Within PET-OMat-S (machine-learned potential), Ag$_{3}$Al$_{8}$Ti (C222, orthorhombic) is found to have a cell volume (Z = 2) of 442.2 Å³.
Within DFT-PBEsol, AsSbSc$_{2}$ (C2/m, monoclinic) is found to have a cell volume of 176.0 Å³ and a number of formula units Z of 2.
Within r2SCAN+rVV10, BaSrCuH₄F (Ama2) is found to have a cell volume of 475.5 Å³ and a number of formula units Z of 4.
Within revTPSS, CuF (cuprous fluoride) (F-43m, cubic) is found to have a cell volume of 109.9 Å³ and a number of atoms in the cell of 8.
Within hybrid DFT (HSE06), LaAlSn (P-6m2) is found to have a cell volume of 79.37 Å³ and a number of atoms in the cell of 3.
wakefieldite (yttrium orthovanadate) was studied in PBE0, where its cell volume (Z = 4) equals 317.8 Å³ and its volume per atom equals 13.24 Å³.
Within DFT (r2SCAN), As$_{3}$Ba$_{2}$Pd$_{4}$Sn (P-4m2, tetragonal) is found to have a cell volume (10 atoms) of 218.6 Å³.
Ga$_{4}$Ti$_{3}$ (I4/mmm, tetragonal) was studied in DFT-PBEsol, where its cell volume (14 atoms) equals 219.5 Å³.
Cl$_{2}$DyI (Cmcm, orthorhombic) was studied in r2SCAN+rVV10, where its cell volume (16 atoms) equals 441.6 Å³.
Within DFT (LDA), AsBi$_{2}$P$_{3}$Sn$_{8}$ (Pm, monoclinic) is found to have a cell volume of 347.4 Å³ and a number of formula units Z of 1.
Within DFT (r2SCAN), Li$_{3}$Mg$_{4}$Sm (I-42d, tetragonal) is found to have a cell volume (Z = 4) of 741.1 Å³ and a volume per atom of 23.16 Å³.
Within DFT (r2SCAN), Ca$_{3}$Tl (Fm-3m, cubic) is found to have a cell volume of 521.6 Å³ and a number of atoms in the cell of 16.
Within rev-vdW-DF2, N$_{2}$OSrW (Amm2, orthorhombic) is found to have a cell volume of 131.0 Å³ and a number of atoms in the cell of 10.
CeCoIn5 (P4/mmm) was studied in LAK, where its cell volume (7 atoms) equals 175.8 Å³.
Within PET-OMat-S+D3(BJ) (machine-learned potential), LiAl5S8 (F-43m) is found to have a cell volume of 980.3 Å³, a number of atoms in the cell of 56 and a volume per atom of 17.50 Å³.
Within DFT-PBEsol, PtRu$_{2}$Ti (P2$_{1}$/m, monoclinic) is found to have a cell volume (Z = 2) of 113.0 Å³ and a volume per atom of 14.13 Å³.
Nb$_{6}$Ti$_{2}$Zr (C2/m, monoclinic) was studied in DFT (r2SCAN), where its cell volume (18 atoms) equals 329.8 Å³ and its volume per atom equals 18.32 Å³.
NbNiO$_{4}$ (C2/m, monoclinic) was studied in DFT (r2SCAN), where its cell volume equals 288.7 Å³, its number of atoms in the cell equals 24 and its volume per atom equals 12.03 Å³.
Li$_{5}$Mo$_{3}$O$_{10}$V$_{2}$ (P1, triclinic) was studied in r2SCAN+U+rVV10, where its cell volume (Z = 1) equals 190.4 Å³.
ZnZrTe3 (P21/m) was studied in r2SCAN+rVV10, where its cell volume equals 302.4 Å³ and its number of formula units Z equals 2.
Within DFT (r2SCAN), Cd$_{2}$MgSe$_{2}$Te (Cm, monoclinic) is found to have a cell volume of 360.3 Å³, a number of atoms in the cell of 12 and a volume per atom of 30.03 Å³.
Within DFT-PBEsol, GeNbTa (Fmmm, orthorhombic) is found to have a cell volume of 397.9 Å³ and a number of formula units Z of 8.
Within r2SCAN+D4, GaAl4As5 (I-4m2) is found to have a cell volume (20 atoms) of 452.6 Å³.
Ba$_{2}$O$_{6}$SnZr (P4/mmm, tetragonal) was studied in SevenNet-l3i5 (machine-learned potential), where its cell volume equals 150.4 Å³ and its number of formula units Z equals 1.